Calculated properties

Formula & Space group & System & Method & Cubic forces at classical thermal displacements percent of harmonic & Four phonon percent of heat carrying phonons scattering & Tunnelling percent of conductivity \\
\hline
tetragonal MgGa2Te4 (magnesium gallium telluride) & I-4, No. 82 & at 300 K & r2SCAN+rVV10 & 19 & 8 & 1 \\
MgS & R3m & at 600 K & r2SCAN & 29 & 22 & 3 \\
VB2O4 & C2/c & at 300 K & r2SCAN+U & 11 & 2 & 1 \\
trigonal ScAlWO6 (scandium aluminum tungsten oxide) & P-31c, No. 163 & at 300 K & r2SCAN & 14 & 4 & 7 \\
pyrite-type platinum dinitride & - & at 300 K & r2SCAN & 8 & 2 & 0.00 \\
rhombohedral gallium germanium telluride (GaGeTe) & R-3m, No. 166 & at 300 K & r2SCAN+rVV10 & 16 & 9 & 0.00 \\
C40 tantalum disilicide & P6422, No. 181 & at 600 K & r2SCAN & 18 & 4 & 2 \\
orthorhombic LaNiB3O7 & Cmme, No. 67 & at 300 K & r2SCAN+U & 11 & 6 & 5 \\
monoclinic ZrV2Se4 (zirconium vanadium selenide) & Cm, No. 8 & at 600 K & r2SCAN & 25 & 7 & 6 \\
tetragonal Ta2NiRuSn2 intermetallic & I-42d, No. 122 & at 600 K & r2SCAN & 17 & 5 & 5 \\
tetragonal Al4CON2 & I-42m, No. 121 & at 300 K & r2SCAN & 12 & 4 & 0.00 \\
orthorhombic Cs3AuGe4 (cesium gold germanide) & Pmmn, No. 59 & at 300 K & r2SCAN & 23 & 17 & 19 \\
Mg3MnO4 & Pmmm & at 600 K & r2SCAN+U & 19 & 14 & 9 \\
cubic Mn2Co21B6 (manganese cobalt boride) & Fm-3m, No. 225 & at 300 K & r2SCAN & 17 & 5 & 8 \\
cubic dicalcium nitride hydride (Ca2NH) & Fd-3m, No. 227 & at 300 K & r2SCAN & 15 & 4 & 4 \\
monoclinic calcium sulphite (CaSO3) & P21/c, No. 14 & at 300 K & r2SCAN & 14 & 12 & 11 \\